DFT results

orthorhombic Ni$_2$Ge(100)/triclinic HfZrO$_4$(001) [baddeleyite (001)] stack by r2SCAN+rVV10 (remark: this method failed a lab check: work of separation) => separation work 1.27 J/m2
tetragonal LiYS$_2$ (lithium yttrium sulfide) [I4$_1$/amd, no. 141], ε$_{biax}$ = +1.6% in the (001) plane, all other strains zero by HSE06 hybrid DFT => calculated direct gap E$_g$,dir 2.986 eV
tetragonal MnSbO$_4$ [I4$_1$md, no. 109] by r2SCAN+U => √⟨v_F²⟩ 1.72 ×10⁵ m/s, plasma frequency along the direction where it is highest 0.39 eV
monoclinic RhTeI [P2$_1$/m, no. 11] by r2SCAN+rVV10 => atomic volume 28 Å³/atom